Simulation summary

compound, symmetry, functional, calculated least direct gap with spin-orbit coupling [eV], experiment
tetragonal Bi2Cu2HfO4S2, I4/mmm, DFT (r2SCAN), 0.71, -
trigonal CsTlPbBr6, P312, r2SCAN+rVV10, 1.82, -
cubic Cs2SrMgI6, Fm-3m, r2SCAN+rVV10, 3.49, -
trigonal Pb3Zr2TiO9, P3m1, DFT (r2SCAN), 3.10, -
tetragonal Rb2AuI5, I4mm, r2SCAN+rVV10, 0.53, -
tetragonal Rb3MgI5, I4/mcm, r2SCAN+rVV10, 3.82, -
monoclinic KSrCuI4, P2_1/m, r2SCAN+rVV10, 3.03, -
monoclinic C9H4N2O4Pb, P2_1/c, r2SCAN+rVV10, 3.27, -
monoclinic Tl2Cu2SnBr6, C2/m, r2SCAN+rVV10, 1.71, -
PaO2Cl, Cmcm, r2SCAN+rVV10, 2.64, -
monoclinic Ag2HgCl2F2, C2/m, DFT (r2SCAN), 1.01, -
monoclinic AcNF, C2/m, DFT (r2SCAN), 1.07, -
monoclinic CaI2·2H2O, C2/m, r2SCAN+rVV10, 4.41, -
AgScSnS4, Imma, DFT (r2SCAN), 0.38, -
BaTa2O6, C2/m, DFT (r2SCAN), 4.61, "BaTa2O6 (tetragonal, P4/mbm): band gap 3.8 eV"
monoclinic Sr2PtSnO6, P2_1/c, DFT (r2SCAN), 1.09, -
orthorhombic Ba2CdBiAs, Cmc2_1, r2SCAN+rVV10, 0.12, -
monoclinic Rb2GeOTeSe, C2/m, r2SCAN+rVV10, 2.44, -
trigonal PbBAsO5, P3_1, DFT (r2SCAN), 4.22, -
Ca3SbBr3, Pm-3m, r2SCAN+rVV10, 1.77, -
LiTl2Np3O12, R-3m, DFT (r2SCAN), 0.72, -
rhombohedral K3Sc3ZrTe8, R-3m, r2SCAN+rVV10, 0.37, -
Pb2CdSnCl8, P2/m, r2SCAN+rVV10, 2.89, -
rhombohedral RbBiS2, R-3m, r2SCAN+rVV10, 1.52, -